compound; space group; method; result
CaMg2SbAs; P3m1; r2SCAN+rVV10; "density-of-states mass of conduction electrons 1.5 m0; effective density of states at the conduction band edge at 300 K 4.5e+19 cm⁻³; splitting between the lowest and second-lowest conduction bands 1.05 eV; effective mass of holes 0.55 m0; effective hole mass for density of states calculations 1.0 m0; effective valence band density of states (300 K) 2.7e+19 cm⁻³"
F13K5Pb2; C2/m; r²SCAN; "density-of-states mass of conduction electrons 1.1 m0; effective density of states at the conduction band edge at 300 K 3e+19 cm⁻³; splitting between the lowest and second-lowest conduction bands 0.86 eV; effective mass of holes 20 m0; effective hole mass for density of states calculations 22 m0; effective valence band density of states (300 K) 2.5e+21 cm⁻³"
Pd(NO3)2·2H2O; P2_1/c; r2SCAN+rVV10; "density-of-states mass of conduction electrons 7.6 m0; effective density of states at the conduction band edge at 300 K 5.2e+20 cm⁻³; splitting between the lowest and second-lowest conduction bands 0.00 eV; effective mass of holes 31 m0; effective hole mass for density of states calculations 26 m0; effective valence band density of states (300 K) 3.2e+21 cm⁻³"
CsNaRe2O8; P-3m1; r²SCAN; "density-of-states mass of conduction electrons 19 m0; effective density of states at the conduction band edge at 300 K 2e+21 cm⁻³; splitting between the lowest and second-lowest conduction bands 0.00 eV; effective mass of holes 7.5 m0; effective hole mass for density of states calculations 8.3 m0; effective valence band density of states (300 K) 6e+20 cm⁻³"
Ac2FNTe; I-4m2; r2SCAN+rVV10; "density-of-states mass of conduction electrons 0.63 m0; effective density of states at the conduction band edge at 300 K 1.2e+19 cm⁻³; splitting between the lowest and second-lowest conduction bands 0.29 eV; effective mass of holes 1.3 m0; effective hole mass for density of states calculations 3.0 m0; effective valence band density of states (300 K) 1.3e+20 cm⁻³"
C9H11N3O2S; P-1; r2SCAN+rVV10; "density-of-states mass of conduction electrons 2.2 m0; effective density of states at the conduction band edge at 300 K 8e+19 cm⁻³; splitting between the lowest and second-lowest conduction bands 0.34 eV; effective mass of holes 6.2 m0; effective hole mass for density of states calculations 7.0 m0; effective valence band density of states (300 K) 4.6e+20 cm⁻³"
protactinium pentabromide; P2_1/c; r2SCAN+rVV10; "density-of-states mass of conduction electrons 28 m0; effective density of states at the conduction band edge at 300 K 3.7e+21 cm⁻³; splitting between the lowest and second-lowest conduction bands 0.00 eV; effective mass of holes 3.8 m0; effective hole mass for density of states calculations 7.7 m0; effective valence band density of states (300 K) 5.4e+20 cm⁻³"
CsZnAuS2; Cmme; r2SCAN+rVV10; "density-of-states mass of conduction electrons 0.61 m0; effective density of states at the conduction band edge at 300 K 1.2e+19 cm⁻³; splitting between the lowest and second-lowest conduction bands 0.00 eV; effective mass of holes 0.53 m0; effective hole mass for density of states calculations 2.4 m0; effective valence band density of states (300 K) 9.5e+19 cm⁻³"
Cs3Dy2Se6Tb; C2/m; r2SCAN+rVV10; "density-of-states mass of conduction electrons 1.1 m0; effective density of states at the conduction band edge at 300 K 3.1e+19 cm⁻³; splitting between the lowest and second-lowest conduction bands 0.49 eV; effective mass of holes 0.76 m0; effective hole mass for density of states calculations 1.5 m0; effective valence band density of states (300 K) 4.5e+19 cm⁻³"
C16H13BF2O3; P-1; r2SCAN+rVV10; "density-of-states mass of conduction electrons 6.6 m0; effective density of states at the conduction band edge at 300 K 4.3e+20 cm⁻³; splitting between the lowest and second-lowest conduction bands 0.39 eV; effective mass of holes 6.7 m0; effective hole mass for density of states calculations 7.1 m0; effective valence band density of states (300 K) 4.8e+20 cm⁻³"
FeMg30MnO32; Pmmm; r2SCAN+U; "density-of-states mass of conduction electrons 19 m0; effective density of states at the conduction band edge at 300 K 2.1e+21 cm⁻³; ΔE to next CB (same spin) 0.00 eV; ΔE from CBM to opposite-spin CBM 0.10 eV; effective hole mass for density of states calculations 13 m0; effective valence band density of states (300 K) 1.2e+21 cm⁻³"
N4PTbZn2; I-42m; r²SCAN; "density-of-states mass of conduction electrons 0.32 m0; effective density of states at the conduction band edge at 300 K 4.5e+18 cm⁻³; splitting between the lowest and second-lowest conduction bands 1.24 eV; effective mass of holes 0.76 m0; effective hole mass for density of states calculations 1.2 m0; effective valence band density of states (300 K) 3.2e+19 cm⁻³"
C12H8CuIN2; P-1; r2SCAN+rVV10; "density-of-states mass of conduction electrons 4.6 m0; effective density of states at the conduction band edge at 300 K 2.5e+20 cm⁻³; splitting between the lowest and second-lowest conduction bands 0.11 eV; effective hole mass for density of states calculations 18 m0; effective valence band density of states (300 K) 1.9e+21 cm⁻³; energy offset between the first and second valence bands 0.11 eV"
C8H11Cl2NPtSe; P-1; r2SCAN+rVV10; "density-of-states mass of conduction electrons 3.7 m0; effective density of states at the conduction band edge at 300 K 1.8e+20 cm⁻³; splitting between the lowest and second-lowest conduction bands 0.16 eV; effective hole mass for density of states calculations 17 m0; effective valence band density of states (300 K) 1.7e+21 cm⁻³; energy offset between the first and second valence bands 0.21 eV"
Ba2S6TiZr; R-3m; r²SCAN; "density-of-states mass of conduction electrons 0.27 m0; effective density of states at the conduction band edge at 300 K 3.5e+18 cm⁻³; splitting between the lowest and second-lowest conduction bands 0.48 eV; effective mass of holes 0.78 m0; effective hole mass for density of states calculations 0.79 m0; effective valence band density of states (300 K) 1.7e+19 cm⁻³"
Ge2O6V; P2_1/c; r2SCAN+U; "density-of-states mass of conduction electrons 4.0 m0; effective density of states at the conduction band edge at 300 K 2e+20 cm⁻³; ΔE to next CB (same spin) 0.00 eV; ΔE from CBM to opposite-spin CBM 0.71 eV; effective mass of holes 9.3 m0; effective hole mass for density of states calculations 5.6 m0"
ClH2IO2Sr2; P3m1; r²SCAN; "density-of-states mass of conduction electrons 0.42 m0; effective density of states at the conduction band edge at 300 K 6.9e+18 cm⁻³; splitting between the lowest and second-lowest conduction bands 1.24 eV; effective mass of holes 1.6 m0; effective hole mass for density of states calculations 4.0 m0; effective valence band density of states (300 K) 2e+20 cm⁻³"
TlIF4; C2/c; r²SCAN; "density-of-states mass of conduction electrons 1.5 m0; effective density of states at the conduction band edge at 300 K 4.7e+19 cm⁻³; splitting between the lowest and second-lowest conduction bands 0.10 eV; effective mass of holes 7.4 m0; effective hole mass for density of states calculations 7.5 m0; effective valence band density of states (300 K) 5.1e+20 cm⁻³"
AsAuNaRb; P2_1/m; r2SCAN+rVV10; "density-of-states mass of conduction electrons 0.33 m0; effective density of states at the conduction band edge at 300 K 4.7e+18 cm⁻³; splitting between the lowest and second-lowest conduction bands 0.89 eV; effective mass of holes 1.1 m0; effective hole mass for density of states calculations 1.4 m0; effective valence band density of states (300 K) 4.2e+19 cm⁻³"
FeAl2S4; I-42m; r²SCAN; "density-of-states mass of conduction electrons 9.2 m0; effective density of states at the conduction band edge at 300 K 7e+20 cm⁻³; ΔE to next CB (same spin) 0.16 eV; effective mass of holes 14 m0; effective hole mass for density of states calculations 20 m0; effective valence band density of states (300 K) 2.2e+21 cm⁻³"
LiO8RbRe2; C2/m; r²SCAN; "density-of-states mass of conduction electrons 8.2 m0; effective density of states at the conduction band edge at 300 K 5.9e+20 cm⁻³; splitting between the lowest and second-lowest conduction bands 0.00 eV; effective mass of holes 9.6 m0; effective hole mass for density of states calculations 15 m0; effective valence band density of states (300 K) 1.5e+21 cm⁻³"
Cs3LaTe6Tm2; C2/m; r2SCAN+rVV10; "density-of-states mass of conduction electrons 1.3 m0; effective density of states at the conduction band edge at 300 K 3.5e+19 cm⁻³; splitting between the lowest and second-lowest conduction bands 0.25 eV; effective mass of holes 0.62 m0; effective hole mass for density of states calculations 1.2 m0; effective valence band density of states (300 K) 3.1e+19 cm⁻³"
Br2CaH2O2Sr; P3m1; r²SCAN; "density-of-states mass of conduction electrons 0.37 m0; effective density of states at the conduction band edge at 300 K 5.6e+18 cm⁻³; splitting between the lowest and second-lowest conduction bands 0.89 eV; effective mass of holes 2.6 m0; effective hole mass for density of states calculations 4.8 m0; effective valence band density of states (300 K) 2.7e+20 cm⁻³"
Mn3O12P3Pb; Imma; r2SCAN+U; "density-of-states mass of conduction electrons 1.9 m0; effective density of states at the conduction band edge at 300 K 6.7e+19 cm⁻³; ΔE to next CB (same spin) 0.71 eV; effective mass of holes 8.0 m0; effective hole mass for density of states calculations 11 m0; effective valence band density of states (300 K) 9.2e+20 cm⁻³"
Ba2Cd2O2STe; P3m1; r2SCAN+rVV10; "density-of-states mass of conduction electrons 0.31 m0; effective density of states at the conduction band edge at 300 K 4.4e+18 cm⁻³; splitting between the lowest and second-lowest conduction bands 1.47 eV; effective mass of holes 0.75 m0; effective hole mass for density of states calculations 2.2 m0; effective valence band density of states (300 K) 8.1e+19 cm⁻³"
AlS3Si; P-31m; r2SCAN+rVV10; "density-of-states mass of conduction electrons 0.72 m0; effective density of states at the conduction band edge at 300 K 1.5e+19 cm⁻³; splitting between the lowest and second-lowest conduction bands 0.45 eV; effective mass of holes 1.7 m0; effective hole mass for density of states calculations 6.1 m0; effective valence band density of states (300 K) 3.8e+20 cm⁻³"
AlGe2NdO7; P2_1/c; r²SCAN; "density-of-states mass of conduction electrons 0.41 m0; effective density of states at the conduction band edge at 300 K 6.6e+18 cm⁻³; splitting between the lowest and second-lowest conduction bands 1.13 eV; effective mass of holes 3.0 m0; effective hole mass for density of states calculations 4.5 m0; effective valence band density of states (300 K) 2.4e+20 cm⁻³"
CoIrSi2V2; Pm; r²SCAN; "density-of-states mass of conduction electrons 0.87 m0; effective density of states at the conduction band edge at 300 K 2e+19 cm⁻³; splitting between the lowest and second-lowest conduction bands 0.00 eV; effective mass of holes 1.3 m0; effective hole mass for density of states calculations 1.7 m0; effective valence band density of states (300 K) 5.5e+19 cm⁻³"
RbLiWS4; P21/m; r2SCAN+rVV10; "density-of-states mass of conduction electrons 2.0 m0; effective density of states at the conduction band edge at 300 K 6.8e+19 cm⁻³; splitting between the lowest and second-lowest conduction bands 0.17 eV; effective mass of holes 1.7 m0; effective hole mass for density of states calculations 2.6 m0; effective valence band density of states (300 K) 1.1e+20 cm⁻³"
C26H34N2O4S4; P-1; r2SCAN+rVV10; "density-of-states mass of conduction electrons 2.8 m0; effective density of states at the conduction band edge at 300 K 1.2e+20 cm⁻³; splitting between the lowest and second-lowest conduction bands 1.52 eV; effective mass of holes 1.7 m0; effective hole mass for density of states calculations 2.5 m0; effective valence band density of states (300 K) 9.9e+19 cm⁻³"
C10H8F2O2; P1; r2SCAN+rVV10; "density-of-states mass of conduction electrons 3.2 m0; effective density of states at the conduction band edge at 300 K 1.4e+20 cm⁻³; splitting between the lowest and second-lowest conduction bands 0.18 eV; effective mass of holes 16 m0; effective hole mass for density of states calculations 9.6 m0; effective valence band density of states (300 K) 7.4e+20 cm⁻³"
CaCd3Cl8; R-3m; r2SCAN+rVV10; "density-of-states mass of conduction electrons 0.41 m0; effective density of states at the conduction band edge at 300 K 6.5e+18 cm⁻³; splitting between the lowest and second-lowest conduction bands 0.74 eV; effective mass of holes 2.8 m0; effective hole mass for density of states calculations 12 m0; effective valence band density of states (300 K) 1e+21 cm⁻³"